Simulation summary

Compound	Space group	Functional	Width of the energy range where the principal components of Re ε differ in sign [eV]	Mean ε2 over 800–2500 nm (interband only, no Drude term)
orthorhombic Zn₂Ag₃Ca	Cmcm	r2SCAN meta-GGA	0.00	40
orthorhombic Ga₅In₇	Pmm2	r2SCAN meta-GGA	0.00	65
monoclinic Sn₂Y₆SbTe₃	C2/m	r²SCAN+rVV10	0.00	7.0
orthorhombic Rh₅V	Cmmm	r2SCAN meta-GGA	0.00	104
tetragonal Al₂Zn₉Ca	I4₁/amd	r2SCAN meta-GGA	0.00	72
trigonal Au₂MgSrGe₂	P3̄m1	r2SCAN meta-GGA	0.00	21
BaCu4Se4	I4/m	r2SCAN meta-GGA	0.00	7.0
ScNi5Al4	P4/mmm	r2SCAN meta-GGA	0.00	23
Ti2Pd5Pt5	C2/m	r2SCAN meta-GGA	0.00	57
parkerite-type Bi₂Ni₃S₂	-	r2SCAN meta-GGA	0.00	30
trigonal Au₂Ca₃Sb	P3̄m1	r2SCAN meta-GGA	0.00	25
Cu2Zn3Al	Fddd	r2SCAN meta-GGA	0.00	36